Computed values

Crystal  Symmetry  Functional  Remark  Result
orthorhombic ZnSnO2  Pnnm, No. 58  r2SCAN  -  total magnetic moment 0.00 μB per formula unit
orthorhombic ZrTaGa4  Pmma, No. 51  r2SCAN  -  total spin moment 0.00 μB per formula unit
rock-salt CeP  -  r2SCAN+rVV10  -  total moment μ_tot 0.9 μB per formula unit
hexagonal NdIrIn  P-62m, No. 189  r2SCAN  4f moments left out  total spin moment 0.00 μB per formula unit
tetragonal Zr5Ag2Sb  I4/mcm, No. 140  r2SCAN+rVV10  -  total magnetic moment 0.00 μB per formula unit
orthorhombic OsB2  Pmmn  r2SCAN  -  total moment μ_tot 0.00 μB per formula unit
Li7BiS2  C2/m  r2SCANh  -  magnetic moment per formula unit 0.00 μB
tetragonal Co8P  I4/mmm, No. 139  r2SCAN  -  total spin moment 14.00 μB/formula unit
Bi4TeS5  P-3m1  r2SCAN+rVV10  -  magnetic moment 0.00 μB per formula unit
Na6MgCl8 Suzuki phase  -  r2SCAN  -  total magnetic moment 0.00 μB/formula unit
KBaCrO4  Pnma  r2SCAN+U  -  total spin moment 1.00 μB/formula unit
orthorhombic MoGeBi  Cccm, No. 66  r2SCAN+rVV10  -  net moment 0.00 μB/formula unit
orthorhombic Li3MnPS  I212121, No. 24  r2SCAN  -  net magnetic moment 0.00 μB/formula unit
rhombohedral NaGdSe2  R-3m, No. 166  HSEsol  other calculations of this phase find no net moment  magnetic moment 7.0 μB per formula unit
trigonal MoReS2Se2  P3m1, No. 156  LDA  -  total magnetic moment 0.00 μB/formula unit
Ba3Yb4O9  R3  r2SCAN  the magnetic order is undecided  net magnetisation per formula unit 4.0 μ_B